1. V₃CrAl in C2/m, No. 12: DFT (r2SCAN) bulk modulus 128 GPa
2. Ca₂V₃O₈ in P6₃, No. 173: r2SCAN+U CBM effective mass 11.00 m0
3. La₄Cu₃Zn in P4/mmm, No. 123, under an applied pressure of 8 GPa: DFT-PBEsol lowest zone-center optical phonon frequency (negative if imaginary) 45.83 1/cm
4. SrZr₆O₂F₂₂ in P6₃mc, No. 186, excess electron self-trapped as a small polaron: DFT (r2SCAN) (remark: The perfect crystal gains by a distortion that a defect or a carrier set off in another calculation, so it is probably unstable at 0 K, and these numbers are for the undistorted form) E_trap 1.08 eV, energy level below the conduction band minimum 2.38 eV, lattice distortion energy 1.30 eV, barrier height for site-to-site hopping 0.26 eV
5. ZrNi15In4 in P4/mmm: DFT (r2SCAN) electric field gradient Vzz at Zr 1.34 ×10²¹ V/m², EFG asymmetry parameter η at the Zr site 0.00, magnitude of e²qQ/h at the Zr site 5.69 MHz, highest-frequency Zr NQR line 1.71 MHz
6. AcTeF in P6₃/mmc, No. 194: r2SCAN+rVV10 volume per atom 26.2 A^3/atom
7. Ba₂Bi₂O₂S₃ in C2/m, No. 12, 300 K: r2SCAN+rVV10 median vg (heat carriers, lowest-κ direction) 1.2 km s⁻¹, median relaxation time τ of the heat carriers in the most thermally resistive direction 15 ps
8. AlN (000-1)/NiSi₂ interface: r2SCAN with HSE06 band edges (remark: this method failed its lab check) n-type Schottky barrier height 1.05 eV, p-type Schottky barrier height 4.56 eV
9. brookite titanium dioxide in Pbca, No. 61: DFT (r2SCAN) effective electron mass in the c direction 0.70 m0, electron effective mass along [010] 3.2 m0, effective mass of electrons along the crystallographic a axis 4.5 m0 [lab value: TiO2 (anatase, I41/amd): electron mass = 1 m_e (approximate), electron mass = 1 m_e (smallest effective mass, slightly oxygen-deficient)]
10. RbNaCN₂ in P2/c, No. 13: DFT (r2SCAN) electric field gradient Vzz at Rb -2.55 ×10²¹ V/m², EFG asymmetry parameter η at the Rb site 0.05, magnitude of e²qQ/h at the Rb site 8.24 MHz, highest-frequency Rb NQR line 4.12 MHz, electric field gradient Vzz at Na 1.53 ×10²¹ V/m², EFG asymmetry parameter η at the Na site 0.90
11. ordered In₀.₇₅Ga₀.₂₅N in Cm, No. 8, 600 K: DFT (r2SCAN) a-axis lattice thermal conductivity 22 W/(m·K), κL along b 26 W/(m·K), lattice thermal conductivity along the c axis 24 W/(m·K)
12. YGaTe3 in Ama2: r2SCAN+rVV10 bandgap pressure coefficient αP -102 meV/GPa, calculated dE_g/d ln V 1.68 eV, calculated hydrostatic deformation potential of the lowest direct gap (dE/d ln V) 0.30 eV, bulk modulus of elasticity 16.6 GPa
13. petedunnite (CaZnSi₂O₆): r2SCAN+U, scaled to measurement r²SCAN+U emission energy Eem of Mn²⁺ 1.82 eV
14. Mg₃NBi in Pm-3m, No. 221: DFT (LDA) (remark: without LO-TO splitting) ω_max(Γ) 431 1/cm
15. Ag2VO2(PO4) in C2/m, (100) surface, ending in O over O: DFT (r2SCAN) height of occupied surface states above the valence-band maximum (VBM) 0.27 eV, direction-averaged surface stress (tensile positive) 0.2 N/m
16. AgTlSiSe₄ in I-4, No. 82: DFT-PBEsol (remark: without LO-TO splitting) ω_max(Γ) 401 1/cm
17. ordered Mg₀.₅Zn₀.₅Rh₂Al in P4/mmm, No. 123: DFT (r2SCAN) nearest-neighbour Rh–Al distance 2.58 angstrom, nearest-neighbour Rh–Zn distance 2.58 angstrom, nearest-neighbour Mg–Rh distance 2.61 angstrom
18. ZrIr₅P in P4/mmm, No. 123: hybrid DFT (HSE06) lowest zone-center optical phonon frequency (negative if imaginary) 108.0 1/cm
19. Rh4Si3As in Pm: DFT (r2SCAN) rigidity modulus 97.6 GPa, Young's modulus of elasticity 252 GPa, Poisson's ratio (μ) 0.29, D_calc 8.31 g/cm³, bulk modulus of elasticity 195 GPa, universal anisotropy index (5G_V/GR + KV/KR − 6) 0.36
20. ordered Ba₀.₇₅Sr₀.₂₅ClF in P4mm, No. 99: DFT (r2SCAN) mean atoms-in-molecules (AIM) charge on Ba 1.66 e, mean atoms-in-molecules (AIM) charge on Sr 1.70 e, mean atoms-in-molecules (AIM) charge on Cl -0.82 e, mean atoms-in-molecules (AIM) charge on F -0.85 e
21. Ba₃Cd₃SbAs₂H₃ in R3, No. 146: DFT (r2SCAN) D_calc 5.854 g/cm³, avg. NN distance rNN 2.321 angstrom, lattice parameter a 8.002 angstrom, c 15.71 angstrom, average Cd-site bond length (first coordination sphere) 1.930 angstrom
22. K₂Mn(SO₄)F₃ in Pbcn, No. 60: hybrid DFT (HSE06) calculated bandgap energy 3.63 eV
23. C20H6F8N6O6 in P-1: r2SCAN+rVV10 bandgap pressure coefficient αP -133 meV/GPa, calculated dE_g/d ln V 1.67 eV, calculated hydrostatic deformation potential of the lowest direct gap (dE/d ln V) 1.67 eV, bulk modulus of elasticity 12.5 GPa
24. Nb3CrAl2C2 in P3m1: DFT (r2SCAN) lowest zone-center optical phonon frequency (negative if imaginary) 89.31 1/cm